DFT results

Crystal	Space group	Method	Result
barium hexafluorostannate	P2/m	PET-MAD-S 1.6 (machine-learned potential)	conventional cell volume 129.8 Å³; number of atoms in the cell 8
rocksalt hafnium nitride	Fm-3m	PET-OMAD-S (machine-learned potential)	volume of the conventional unit cell (8 atoms) 90.94 Å³
Ba$_{16}$Zr$_3$Ti$_{12}$ReO$_{48}$	R3m	DFT (r2SCAN)	unit-cell volume (hexagonal axes, 240 atoms) 3206 Å³; volume per atom 13.36 Å³
VCr$_3$	Cmcm	DFT (PBEsol)	unit cell volume (Z = 4) 184.3 Å³
ZnSnO$_2$	P4mm	vdW-DF-cx	cell volume V 64.38 Å³; number of atoms in the cell 4
LiMnPO$_4$·6H$_2$O	R3	r²SCAN+U+rVV10	unit-cell volume (hexagonal axes, 75 atoms) 611.2 Å³
MgCd$_2$ZnO$_4$	P3m1	DFT (PBEsol)	cell volume V 112.0 Å³; number of formula units Z 1
hexagonal cadmium selenide	-	DFT (PBEsol)	conventional cell volume (Z = 2) 112.5 Å³; volume per atom 28.13 Å³
SrCd2Si2	P-3m1	DFT (r2SCAN)	cell volume 126.8 Å³; number of atoms in the cell 5; volume per atom 25.36 Å³
LuMn$_4$Si$_2$	P4$_2$/mnm	DFT (r2SCAN)	unit cell volume (14 atoms) 215.5 Å³
Ta$_2$Nb$_2$Se$_3$S$_3$	Pm	DFT (PBEsol)	cell volume 184.0 Å³; number of formula units Z 1; volume per atom 18.40 Å³
TiZr$_3$N$_4$	Cmmm	DFT (PBE)	cell volume 184.9 Å³; number of formula units Z 2; volume per atom 11.56 Å³